Simulation summary

crystal, space group, functional, remark, total spin moment [μB per formula unit]
Mn3In3TiSbO12, P2_13, r²SCAN+U, the magnetic order is undecided, 0.00